Computed values

crystal	space group	case	functional	remark	result
orthorhombic NaTaO3	Pnma, No. 62	-	r²SCAN	-	shear modulus G 103 GPa; E 247 GPa
amorphous Sn47Ga45Zn8 oxide	-	-	r²SCAN+rVV10	a learned potential made the glass; this method failed its lab check; its conductivities tend to be low	Allen-Feldman thermal conductivity at room temperature 0.851 W/m·K; thermal diffusivity κ/(ρc) at room temperature 0.333 mm²/s
Ge3TeSe2	P3m1, No. 156	300 K	r²SCAN+rVV10	-	ω at 50% κ_ph accumulation 56 cm^-1; ω at 90% κ_ph accumulation 122 cm^-1
TiCuPt3Al	Amm2, No. 38	-	PBEsol	-	average DOS within approximately ±0.2 eV of the Fermi level 0.584 states/eV per atom
Pm-3m NiAl(110) on Cmcm CsCuO(100)	-	-	r²SCAN+rVV10	-	shortest nearest-neighbour distance across the interface 1.79 angstrom; interface dipole 2.51 eV
Sb3O4F	Cc, No. 9	-	r²SCAN+rVV10	-	F-site V_zz 9.06 ×10²¹ V/m²; EFG asymmetry (F) 0.20
CaCo3(CO3)4	P1, No. 1	-	r²SCAN+U and HSE06	signs depend on the cell's orientation	piezoelectric constant d21 -0.5 pC/N; piezoelectric constant d22 2.8 pC/N; piezoelectric constant d23 -1.9 pC/N; piezoelectric constant d24 -10.7 pC/N; piezoelectric constant d25 9.3 pC/N; piezoelectric constant d26 7.2 pC/N
ZnGa2O4(111) (Fd-3m)/WSe2(0001) (P63/mmc) stack	-	-	r²SCAN+rVV10 with HSE06 band edges	-	valence band offset (ZnGa2O4 relative to WSe2) -0.309 eV; conduction band offset (ZnGa2O4 relative to WSe2) 2.69 eV
BiZn2VO6	P-1	-	r²SCAN	-	elastic stiffness constant C24 1.0 GPa; elastic stiffness constant C25 8.3 GPa; elastic stiffness constant C26 -6.9 GPa; elastic stiffness constant C34 6.0 GPa; elastic stiffness constant C35 -4.3 GPa; elastic stiffness constant C36 2.0 GPa
SbTe	Imm2, No. 44	-	HSE06	-	theoretical energy band gap 0.00 eV
NiTiF8	Imm2, No. 44	-	r²SCAN+rVV10	-	total magnetic moment per atom 0.00 μB/atom
CoPd3As2	Ibam, No. 72	-	r²SCAN	-	DOS at E_F 0.38 per eV per atom